We ran PBE on SnZnNi$_{2}$ (space group Fm$\bar{3}$m, #225) and found that its volume of the conventional unit cell (16 atoms) is 223.2 Å³. When the ruthenium platinum nickel germanide RuPtNi$_2$Ge$_4$ (space group Pm, #6) is calculated with PET-OMat-S (machine-learned potential), the volume of the conventional unit cell (Z = 1) is 118.2 Å³. We ran HSE06 on FeNi6Cu (space group P4/mmm) (remark: doubtful) and found that its volume of the conventional unit cell is 89.94 Å³ and its number of atoms in the cell is 8. When the rubidium lithium cerium oxide Rb$_3$LiCe$_2$O$_6$ (space group C2/m, #12) is calculated with r2SCAN, the volume of the conventional unit cell is 417.8 Å³ and the number of formula units Z is 2. We ran r2SCAN+rVV10 on BiRb$_{3}$O$_{4}$ (space group Pmn2$_{1}$, #31) and found that its volume of the conventional unit cell is 364.5 Å³ and its number of formula units Z is 2. When CrMgKF$_{6}$ (space group Imma, #74) is calculated with PBE+U, the volume of the conventional unit cell (36 atoms) is 555.1 Å³ and the volume per atom is 15.42 Å³. We ran WC on GaInN$_{2}$ (space group P3m1, #156) and found that its volume of the conventional unit cell is 54.28 Å³ and its number of formula units Z is 1. When AgCsF$_{4}$ (space group I4/mcm, #140) is calculated with r2SCAN+rVV10, the volume of the conventional unit cell is 468.0 Å³ and the number of formula units Z is 4. We ran PBE on AuTeI (space group P2$_{1}$/c, #14) and found that its volume of the conventional unit cell is 450.8 Å³ and its number of atoms in the cell is 12. When ZnMgPN$_{3}$ (space group Cc, #9) is calculated with HSE06, the volume of the conventional unit cell is 255.4 Å³, the number of atoms in the cell is 24 and the volume per atom is 10.64 Å³. We ran MACE-MPA-0+D3(BJ) (machine-learned potential) on CuScOS (space group R$\bar{3}$m, #166) and found that its volume of the conventional unit cell (hexagonal axes, Z = 6) is 319.6 Å³ and its volume per atom is 13.31 Å³. When B$_{5}$N$_{4}$P (space group I$\bar{4}$, #82) is calculated with PBEsol, the volume of the conventional unit cell is 138.6 Å³ and the number of atoms in the cell is 20. When RhLaSi (space group P2$_{1}$3, #198) is calculated with r2SCAN, the volume of the conventional unit cell (Z = 4) is 261.2 Å³. When AlGa$_{2}$PAs$_{2}$ (space group Imm2, #44) is calculated with GFN1-xTB (tight binding), the volume of the conventional unit cell (12 atoms) is 272.7 Å³. When GaEuHF$_{4}$ (space group P4/nmm, #129) is calculated with r2SCAN+rVV10, the volume of the conventional unit cell (Z = 2) is 204.8 Å³ and the volume per atom is 14.63 Å³. When Janus SnSSe is calculated with LDA, the volume of the conventional unit cell (3 atoms) is 68.76 Å³.